Simulation summary

compound  symmetry  system  functional  remark  result
VIr2Pt  Ama2  -  DFT-r2SCAN  -  CIE L* 85; CIELAB a* -1; b* -3; CIE 1976 a,b chroma 3
Ag<sub>2</sub>PbIrCl<sub>8</sub>  P2/m  -  DFT-HSE06  -  largest magnitude of the magnetisation integrated over one Ir-centred atomic sphere 0.25 Bohr magnetons; largest magnitude of the magnetisation integrated over one Ag-centred atomic sphere 0.11 Bohr magnetons; largest magnitude of the magnetisation integrated over one Cl-centred atomic sphere 0.10 Bohr magnetons
C14H14Au2Cl2FeO2  P-1  57Fe Mössbauer spectrum  r²SCAN+rVV10  -  chemical isomer shift of Fe relative to metallic α-iron 0.40 mm/s; electric quadrupole splitting at the iron nucleus 1.57 mm/s; EFG V<sub>zz</sub> (Fe) 8.84 ×10²¹ V/m²; η<sub>Q</sub>(Fe) 0.64
La<sub>2</sub>MgIr<sub>5</sub>B<sub>2</sub>  P4/mbm  -  DFT-r2SCAN  -  calculated VBM–CBM gap 0.00 eV
wurtz-kesterite Li<sub>2</sub>ZnSnSe<sub>4</sub>  -  -  DFT-r2SCAN  signs depend on the cell's orientation  electronic term of the EO tensor element r<sub>11</sub> 3.64 pm/V; electronic term of the EO tensor element r<sub>21</sub> -1.62 pm/V; electronic term of the EO tensor element r<sub>62</sub> -1.62 pm/V; electronic term of the EO tensor element r<sub>31</sub> -1.38 pm/V; electronic term of the EO tensor element r<sub>53</sub> -1.31 pm/V; electronic term of the EO tensor element r<sub>42</sub> -0.68 pm/V
Sn<sub>3</sub>O<sub>2</sub>Br<sub>2</sub>  Cmcm  hydrogen interstitial (H<sub>i</sub>)  r²SCAN+rVV10, against HSE06's band edges  -  donor ionisation energy (E<sub>C</sub> − E<sub>D</sub>) 1.01 eV; acceptor ionization energy 1.32 eV; deepest defect energy level (above the VBM or below the CBM, whichever is closer) 1.01 eV; defect formation energy of interstitial hydrogen in the +1 charge state for E<sub>F</sub> at the top of the valence band 0.29 eV
PdCuAuGa  Pmmm  -  DFT-r2SCAN  -  product of resistivity and electron mean free path along the least favourable axis 9.88 ×10⁻¹⁶ Ω m²
La<sub>2</sub>OSeF<sub>2</sub>  R-3m  oxygen monovacancy (V<sub>O</sub>)  r²SCAN with HSE06 band edges  further charges may be stable  number of unpaired spins in charge state +2 0.00; number of unpaired spins in charge state +1 1; number of unpaired spins in charge state 0 2; number of unpaired spins in charge state -2 2